Simulation summary

r2SCAN predicts that Mo2Ga2C in P63/mmc has a S11 + S12 at 0 K of 4.00 1/TPa, a 0 K compliance matrix element S13 of -1.28 1/TPa and a 0 K compliance matrix element S33 of 3.53 1/TPa. r2SCAN predicts that wurtzite-derived zinc silicon nitride has a 0 K compliance matrix element S11 of 3.06 1/TPa, a 0 K compliance matrix element S22 of 3.32 1/TPa, a 0 K compliance matrix element S33 of 2.48 1/TPa, a 0 K compliance matrix element S12 of -1.07 1/TPa, a 0 K compliance matrix element S13 of -0.36 1/TPa and a 0 K compliance matrix element S23 of -0.60 1/TPa. r2SCAN predicts that ordered Ga0.25Al1.75O3 in R-3 has a S11 + S12 at 0 K of 1.73 1/TPa, a 0 K compliance matrix element S13 of -0.43 1/TPa and a 0 K compliance matrix element S33 of 2.32 1/TPa. r2SCAN gives hP12-WB2 in P63/mmc a S11 + S12 at 0 K of 1.56 1/TPa, a 0 K compliance matrix element S13 of -0.43 1/TPa and a 0 K compliance matrix element S33 of 1.67 1/TPa. r2SCAN+rVV10 predicts that chalcopyrite cadmium germanium arsenide has a S11 + S12 at 0 K of 12.6 1/TPa, a 0 K compliance matrix element S13 of -7.77 1/TPa and a 0 K compliance matrix element S33 of 21.8 1/TPa. r2SCAN gives C54 titanium digermanide in Fddd a 0 K compliance matrix element S11 of 4.74 1/TPa, a 0 K compliance matrix element S22 of 4.26 1/TPa, a 0 K compliance matrix element S33 of 3.48 1/TPa, a 0 K compliance matrix element S12 of -0.25 1/TPa, a 0 K compliance matrix element S13 of -1.23 1/TPa and a 0 K compliance matrix element S23 of -0.46 1/TPa.